DFT results

Crystal, Space group, Case, Functional, Remark, Result, experiment
NiGa2Cl8, C2/c, -, r²SCAN+U+rVV10, -, upper limit of the phonon spectrum 435 cm-1; highest Γ-point LO phonon wavenumber 435 cm-1; ⟨ω_ph⟩ 187 cm-1; θ_D (from mean phonon frequency) 359 K; largest frequency gap in the phonon band structure 75 cm-1; phonon zero-point energy E_ZP 34.8 meV/atom, -
Hf3ZrS7Se, P3m1, -, rev-vdW-DF2, -, average electron effective mass 0.67 mₑ, -
ZrSnF6, P2/c, -, r²SCAN+rVV10, -, shear modulus μ 27 GPa; elastic modulus (E) 69 GPa, -
L10 VIr, P4/mmm, -, AM05, -, theoretical E_g 0.00 eV, -
CrHfO5, P21, -, r²SCAN+rVV10, -, V/N 12.3 Å³ per atom, -
Sr2Cu3GaGe4, P-4m2, -, r²SCAN, -, Cu–Ge nearest-neighbor distance 2.47 angstrom; Ga–Ge nearest-neighbor distance 2.57 angstrom; Sr–Ge nearest-neighbor distance 3.22 angstrom, -
ZrTi3Sb2P2, P3m1, -, r²SCAN, -, intraband plasma frequency Ω_p 2.2 eV; root-mean-square Fermi velocity 0.32 ×10⁶ m/s; logarithmic moment ω_ln of the Eliashberg function 23 meV; Allen–Dynes root-mean-square phonon frequency ω_2 28 meV; λ⟨(ħω)²⟩ 120 meV²; energy below which phonons contribute 50% of the EPC constant λ 26 meV, -
wurtzite-derived Mg2PN3(100) with a trigonal SiO2(10-10) overlayer, -, -, r²SCAN+rVV10, -, minimum interfacial distance 1.73 angstrom, -
La8CSe4S3, R-3m, -, r²SCAN+rVV10, -, 11 component of the elastic stiffness tensor in Voigt notation 136 GPa; 12 component of the elastic stiffness tensor in Voigt notation 42.6 GPa; 13 component of the elastic stiffness tensor in Voigt notation 61.6 GPa; 33 component of the elastic stiffness tensor in Voigt notation 121 GPa; 44 component of the elastic stiffness tensor in Voigt notation 63.4 GPa; 14 component of the elastic stiffness tensor in Voigt notation -25.8 GPa, -
Ba4CdRe2O12, R3m, -, r²SCAN, -, theoretical E_g 2.36 eV, -
ZrV2Te6, C2/m, -, r²SCAN+rVV10, -, formation enthalpy -0.63 eV/atom, -
Bi4SnS7, P-3m1, -, r²SCAN+rVV10, -, energy above the hull (EAH) 42 meV/atom; cohesive energy (E_coh) 3.36 eV/atom; density 6.32 g/cm³; formation energy E_f calculated with spin–orbit coupling (SOC) -0.318 eV/atom, -
amorphous 29TiO2·71TeO2, -, -, r²SCAN+rVV10, a learned potential made the glass, high-frequency dielectric constant 4.83; static dielectric constant (electronic + ionic) 24.7, -
V3CrIr4, Cmmm, -, r²SCAN, -, CIELAB lightness L* 82; CIELAB a* 0.00; CIELAB b* -1; chroma in the CIE L*a*b* colour space 1, -
NiMnF6, R-3, -, r²SCAN+U, -, rate of change of the band gap with pressure 48.9 meV/GPa; theoretical volume deformation potential of the band gap a_V -1.75 eV; theoretical V(∂E_g^dir/∂V) -0.11 eV; volume scaling exponent of the magnetic moment 0.01; B 35.9 GPa, -
Cs3PaSe3, C2/m, -, r²SCAN+rVV10, -, average Bader volume per Cs atom 41.6 Å³; average Bader volume per Pa atom 27.1 Å³; average Bader volume per Se atom 47.5 Å³, -
Y2FeAl8, P4/mmm, -, r²SCAN, -, volume scaling exponent of the magnetic moment 2.03; B 86.7 GPa, -
Sc3B4, Immm, -, r²SCAN, -, "ħω_p 3.70 eV; rms Fermi velocity ⟨v_F²⟩^(1/2) 3.92 ×10⁵ m/s; electrical resistivity times electron MFP 14.9 ×10⁻¹⁶ Ω m²; ω_p,min 2.90 eV; largest intraband plasma frequency 4.51 eV; electrical resistivity times electron mean free path (ρ·λ) for transport along the best axis 9.95 ×10⁻¹⁶ Ω m²", -
Ta2Fe3Sn, P63/mmc, -, r²SCAN, -, total magnetic moment per atom 0.00 Bohr magnetons per atom, -
TbHI2, R3m, -, r²SCAN+rVV10, -, m_e* (DOS) 3.7 mₑ; effective DOS N_c (T = 300 K) 1.8e+20 per cm³; energy separation between the two lowest conduction bands 0.56 eV; valence-band hole effective mass 1.1 mₑ; hole density-of-states effective mass 1.8 mₑ; N_V (300 K) 5.8e+19 per cm³, -
B19 WIr, -, under biaxial strain of +0.75% in the (100) plane, r²SCAN, without LO-TO splitting, top zone-centre optical mode 180 cm-1, -
AgBiZnF6, P-31c, -, r²SCAN shifted to the HSE06 gap+SOC, -, n_⊥c (λ = 589 nm) 1.73; refractive index at 589 nm for light polarized along c 1.66, -
Zn3Ga4Hf8N8S2Cl4, P-3, -, r²SCAN+rVV10, -, formation enthalpy -1.54 eV/atom, -
HfTaAg, P4/nmm, -, PET-OMAD-S (machine-learned potential), -, compression modulus 134 GPa, -
Co2Pd3Fe, Pmm2, -1.5% [001] uniaxial strain, AM05, -, total magnetic moment per atom 1.24 Bohr magnetons per atom, -
As2Te3 (arsenic telluride), C2/m, -, HISS, -, theoretical E_g 0.48 eV, "As2Te3 (monoclinic, C2/m): band gap 1.0 eV (0 K)"
SrNH (strontium imide), Pnma, lithium incorporated on the strontium sublattice (Li_Sr), HSE, -, (+1/-1) thermodynamic transition level above the valence band edge 0.43 eV; (+1/-1) thermodynamic transition level below the conduction band edge 2.74 eV, -
"WC-type MoP(0001)/rhombohedral Al2O3(0001), lattice match 2", -, -, r²SCAN+rVV10 with HSE06 band edges, this method failed a lab check: a barrier's change between two metals on one substrate, electron barrier height 4.13 eV; hole barrier height 4.06 eV, -
ZnCl2, P42/nmc, -, r²SCAN+rVV10, -, shear modulus μ 11 GPa; elastic modulus (E) 28 GPa, -
GaAl3N4, Cm, "nitrogen-on-aluminum antisite (N_Al), 2a site at (0.5, 0, 0.5)", r²SCAN with HSE06 band edges, further charges may be stable, ZPL of the conduction-band-to-defect transition (initial charge state +1) 2.62 eV; reorganisation energy λ for electron capture by a centre of charge +1 0.82 eV; average phonon energy ⟨ħω⟩ for electron trapping at a defect of charge +1 63 meV; lower bound on the electron–phonon coupling strength (Huang–Rhys S) for electron capture at defect charge +1 13.1; classical CC-diagram barrier to nonradiative electron trapping by a defect of charge +1 0.97 eV; PL peak position for radiative electron capture by the +1 charge state 1.79 eV, -
Li4SrP2, R-3m, samarium incorporated on the strontium sublattice (Sm_Sr), r²SCAN with HSE06 band edges, 4f levels left out, (+1/0) thermodynamic transition level above the valence band edge 1.62 eV; (+1/0) thermodynamic transition level below the conduction band edge 0.03 eV, -
GaAlSb2, I-42d, -, r²SCAN+rVV10, -, specific heat c at T = 300 K 0.274 J/g·K, -